First-principles data

Y₄MgAuZn₂ [#166] / DFT-r2SCAN / elastic constant C11: 110 GPa / elastic constant C12: 46.7 GPa / elastic constant C13: 36.4 GPa / elastic constant C33: 123 GPa / elastic constant C44: 29.2 GPa / elastic constant C14: -8.6 GPa
Ba₂MgP₂ [#36] / r2SCAN+rVV10 / elastic constant C44: 23.4 GPa / elastic constant C55: 33.0 GPa / elastic constant C66: 30.1 GPa
Sc₄Ga₂Al₅ [#10] / DFT-r2SCAN / elastic constant C44: 80.1 GPa / elastic constant C55: 51.4 GPa / elastic constant C66: 77.8 GPa / elastic constant C15: -4.3 GPa / elastic constant C25: 2.2 GPa / elastic constant C35: 5.4 GPa
La₂Ir₂Zn₃ [#12] / DFT-r2SCAN / elastic constant C46: -1.9 GPa
RbBaVS4 [P21/m] / r2SCAN+rVV10 / elastic constant C44: 11.1 GPa / elastic constant C55: 11.7 GPa / elastic constant C66: 8.8 GPa / elastic constant C15: -11.3 GPa / elastic constant C25: -0.9 GPa / elastic constant C35: 0.3 GPa
Ba₃Mg₂In₉ [#71] / DFT-r2SCAN / elastic constant C11: 75.2 GPa / elastic constant C12: 35.7 GPa / elastic constant C13: 20.4 GPa / elastic constant C22: 49.4 GPa / elastic constant C23: 24.5 GPa / elastic constant C33: 63.5 GPa
Heusler Au₂ZrIn [#225] / DFT-r2SCAN / elastic constant C11: 148 GPa / elastic constant C12: 134 GPa / elastic constant C44: 57.6 GPa
CsBC₃BrF₉ [#198] / DFT-r2SCAN / elastic constant C11: 14.6 GPa / elastic constant C12: 5.3 GPa / elastic constant C44: 3.5 GPa